When Fe4Co5 [I4/mmm] (partner: MgO(001), face: (0 0 1)) is calculated with a learned potential, on a structure that it relaxed and DFT didn't, the adhesion energy per unit area on MgO(001) from a machine-learned interatomic potential (geometry optimized with the same potential, not DFT) is 1.98 J m⁻², the wetting ratio with MgO(001) from a machine-learned potential (structure relaxed with that potential, not with DFT) is 0.35 and the interface energy with MgO(001) (MLIP, on an MLIP-relaxed structure without DFT relaxation) is 2.00 J m⁻².